DFT results

With r2SCAN+rVV10, we obtain for PbPoO3 (space group Cc) a conventional cell volume (20 atoms) of 323.2 Å³. Calculations on In3GaN4 (space group P3m1) with PBEsol yield a conventional cell volume of 231.4 Å³ and a number of atoms in the cell of 16. Calculations on hexagonal Ba₁₂Br₅F₁₉ (space group P6̄2m) with r2SCAN yield a conventional cell volume of 757.4 Å³, a number of atoms in the cell of 36 and a volume per atom of 21.04 Å³. Calculations on cubic indium gallium oxide InGaO₃ (space group Pm3̄m) with revTPSS yield a conventional cell volume of 55.19 Å³, a number of atoms in the cell of 5 and a volume per atom of 11.04 Å³.